formula, symmetry, functional, remark, result
cubic AgIr5S8, "F-43m, cubic", DFT-r2SCAN, -, net moment 2.00 μB/formula unit
trigonal Au2BiCoIn, "P3m1, trigonal", DFT-PBE, another spin order may be lower, net magnetic moment 1.77 μB per formula unit